Crystal & Symmetry & Method & Result \\
\hline
InSbSe2 & C2/c & MACE-MPA-0 (machine-learned potential) & cell volume 457.1 Å³; number of formula units Z 4 \\
AuAg$_2$K$_3$As$_2$ & P1 & PBEsol & cell volume 428.4 Å³; number of atoms in the cell 16; volume per atom 26.77 Å³ \\
MgS & P6$_3$mc & LDA & cell volume 175.6 Å³; number of formula units Z 4 \\
GaMn$_2$NbC$_2$ & P6$_3$/mmc & r2SCAN & cell volume 137.3 Å³; number of atoms in the cell 12 \\
TiV2TaC4 & R3m & PET-OMat-S (machine-learned potential) & cell volume (hexagonal axes, Z = 3) 236.9 Å³ \\
Ga$_3$PAs$_2$ & Cc & revPBE & cell volume 563.5 Å³; number of formula units Z 4 \\
In$_2$Mg$_2$IBr$_3$Cl$_2$ & Fmmm & TPSSh & cell volume (40 atoms) 1166 Å³ \\
WSTe & P3m1 & PBE+D3(BJ) & cell volume 246.5 Å³; number of atoms in the cell 12 \\
VTaCSi & P$\bar{3}$m1 & PET-OMAD-S (machine-learned potential) & cell volume 98.41 Å³; number of atoms in the cell 8 \\
BaPt2Cu2Au & Cccm & SG4 & cell volume (Z = 4) 439.0 Å³ \\
YPtBi & F-43m & r2SCAN & cell volume 301.3 Å³; number of atoms in the cell 12; volume per atom 25.11 Å³ \\
PbNb$_5$ & Cmmm & optB88-vdW & cell volume 232.8 Å³; number of atoms in the cell 12 \\
Ir$_2$Si & Fm$\bar{3}$m & MACE-MPA-0 (machine-learned potential) & cell volume 180.8 Å³; number of atoms in the cell 12 \\
monoclinic AlGaO$_3$ & - & PBEsol & cell volume 197.8 Å³; number of formula units Z 4 \\
Zr$_2$CN & R$\bar{3}$m & r²SCAN+rVV10 & cell volume (hexagonal axes, 12 atoms) 150.1 Å³; volume per atom 12.51 Å³ \\
WMoRuNi & Pmmm & PBEsol & cell volume 54.47 Å³; number of atoms in the cell 4; volume per atom 13.62 Å³ \\